Calculations on H2 Mg4 Ni1 O6 in R-3m, no. 166 with r2SCAN+U+rVV10 (remark: the magnetic order is undecided) yield a magnetic moment per formula unit of 2.00 μB.
With r2SCAN+U, we obtain for Ca4 Nd1 O13 V3 in P-3, no. 147 (remark: 4f moments left out) a magnetic moment per formula unit of 0.00 μB.
Calculations on Al4 Mn13 O28 Sb2 Si2 in C2/m, no. 12 with r2SCAN+U yield a magnetic moment per formula unit of 5.00 μB.
With r2SCAN, we obtain for Fe2 Ni3 O8 Zn1 in Imm2, no. 44 a magnetic moment per formula unit of 10.00 μB.
Calculations on Co6 Cu1 Ti5 in P-3m1, no. 164 with r2SCAN yield a magnetic moment per formula unit of 3.2 μB.
Calculations on Ir1 Si1 Ta1 in F-43m, no. 216 with PBE yield a magnetic moment per formula unit of 0.00 μB.
Calculations on (H3O)Cl·H2O in Pm, no. 6 with optB86b-vdW yield a magnetic moment per formula unit of 0.00 μB.
With r2SCAN, we obtain for Ruddlesden–Popper Sr3Sn2O7 in Cmc2_1, no. 36 a magnetic moment per formula unit of 0.00 μB.